Computed values

Ni8SbP2 [C2/m, #12], 121Sb Mössbauer spectrum by r²SCAN -> Sb isomer shift δ (vs. InSb) 3.20 mm/s, Sb quadrupole coupling constant -5.13 mm/s, EFG tensor eigenvalue Vzz for Sb 11.7 ×10²¹ V/m², Sb quadrupolar asymmetry parameter ηQ 0.27
SrAg2RhF8 [P2/m, #10] by r²SCAN -> mean atomic spin moment of rhodium including its induced spin density 1 μB